Simulation summary

| compound | space group | system | method | remark | result |
|---|---|---|---|---|---|
| zinc-blende InSb | - | p-type conduction | HSE06+SOC | - | Seebeck coefficient at 600 K (doping 1e+18 per cm³) -6 μV/K; Seebeck coefficient at 600 K (doping 1e+19 per cm³) 264 μV/K; Seebeck coefficient at 600 K (doping 1e+20 per cm³) 128 μV/K |
| CoPd2Te2 | Ibam | - | r2SCAN+rVV10 | - | volume 18.0 Å³ per atom |
| amorphous B64H29N7 at 2.025 g/cm³ | - | - | r2SCAN+rVV10 | a learned potential made the glass | harmonic heat capacity (500 K) 1.90 J/(g K); harmonic heat capacity (600 K) 2.11 J/(g K) |
| tetragonal ScAu2Al2 | P4/nmm | - | r2SCAN | - | states at Fermi level with spin-orbit coupling 0.46 per eV per atom |
| Co3LiGa2 | P4/mmm | - | PBEsol | - | density of states within about 0.4 eV of the Fermi level 1.106 states/eV per atom; spin polarisation near the Fermi level -15.33 %; shear modulus (Hill average) 77.45 GPa; Young's modulus (Hill average) 198.0 GPa; elastic constant C11 210.6 GPa; elastic constant C12 133.9 GPa |
| monoclinic PtNb2Se6 | C2/m | +1.6% biaxial strain in the (010) plane | LDA | - | density of states within about 0.2 eV of the Fermi level 0.207 states/eV per atom |
| monoclinic AgZnPO4 | P21/c | O interstitial (O_i), in the growth that favours it most | r2SCAN with HSE06 band edges | - | formation energy with Fermi level at valence band top (charge +1) 2.12 eV; formation energy with Fermi level at valence band top (charge 0) 2.79 eV; formation energy with Fermi level at valence band top (charge -1) 4.61 eV; formation energy with Fermi level at valence band top (charge -2) 7.48 eV |
| HfRuCuSi2 | I-4m2 | +2.25% biaxial strain in the (001) plane, other dimensions held | r2SCAN | - | lowest optical phonon at the zone centre (negative if imaginary) 99.69 cm⁻¹ |
| non-crystalline WO3 | - | P-for-W substitution (PW), mean over sites | HSE06 | this method failed its lab check; a learned potential made the glass; the carrier often lies away from the defect | transition level above valence band (-1/-2) 3.44 eV; transition level below conduction band (-1/-2) 0.33 eV |
| orthorhombic MgZn2O3 | Immm | - | PBEsol | without LO-TO splitting | highest zone-center phonon frequency 464 cm⁻¹ |
| Sr2Rh2Ir | Immm | - | r2SCAN | - | field gradient Vzz (Sr) -6.88 ×10²¹ V/m²; field gradient's asymmetry (Sr) 0.27; quadrupole coupling size (Sr) 50.8 MHz; highest NQR line (Sr) 8.41 MHz; field gradient Vzz (Rh) -4.34 ×10²¹ V/m² |
| Heusler HfCu2Al | - | - | r2SCAN | without LO-TO splitting | highest zone-center phonon frequency 265 cm⁻¹ |
| cubic TiRhPtCu | F-43m | - | r2SCAN | - | density 12.2 g/cm³ |
| Mn5SnBr12 | C2/m | - | r2SCAN+U+rVV10 | - | Curie temperature 14 K; mean field temperature 21 K; Curie Weiss temperature 14 K; magnon bandwidth 3.4 meV |
| monoclinic Al5S6 | C2/m | - | r2SCAN | - | density of states within about 0.4 eV of the Fermi level 0.229 states/eV per atom |
| amorphous Si94Zr6 oxynitride with 22% N | - | - | r2SCAN | a learned potential made the glass | static dielectric constant 5.110 |
| rhombohedral MgZrN2 | R-3m | Mg vacancy (VMg) | HSE06 | further charges may be stable | transition level above valence band (+4/-2) 0.56 eV; transition level below conduction band (+4/-2) 1.48 eV |
| α-Al2O3 | R-3c | Cu-La pair (Cu_i–La_Al) | r2SCAN | La_Al–Cu_i(+4) may not be converged | transition level above valence band (+4/+3) -0.58 eV |
| monoclinic NaZn3F7 | C2/c | - | r2SCAN | - | volume 12.0 Å³ per atom |
| non-crystalline germanium-silicon-selenium (40 at.% Ge, 27 at.% Si and 33 at.% Se) | - | - | r2SCAN+rVV10 | a learned potential made the glass; this method failed its lab check; its conductivities tend to be low | Allen-Feldman thermal conductivity at 300 K 0.252 W/(m K); thermal diffusivity at 300 K 0.165 mm²/s |
| monoclinic ordered Zr0.5Ti0.5Te2 | P2/m | +1.2% biaxial strain in the (100) plane | HSE06+D3(BJ) | - | density of states within about 0.2 eV of the Fermi level 0.246 states/eV per atom; energy relative to the unstrained cell 2.751 meV/atom; mean in-plane stress, positive in tension 1.337 GPa |
| orthorhombic BaZn2(BO3)2 | P212121 | conduction electrons | r2SCAN+SOC | - | Seebeck coefficient at 600 K (doping 1e+18 per cm³) -489 μV/K; Seebeck coefficient at 600 K (doping 1e+19 per cm³) -293 μV/K; Seebeck coefficient at 600 K (doping 1e+20 per cm³) -122 μV/K |
| monoclinic La5O4(TeO3)2I3 | C2/m | - | r2SCAN | - | energy above hull 0.0 meV/atom; cohesive energy 5.55 eV/atom; density 5.86 g/cm³; formation energy with spin-orbit coupling -2.726 eV/atom |
| trigonal K3Li(SeO4)2 | P-3m1 | - | r2SCAN | - | nearest neighbours (Se–O) 1.63 Å; nearest neighbours (Li–O) 2.23 Å; nearest neighbours (K–O) 2.57 Å |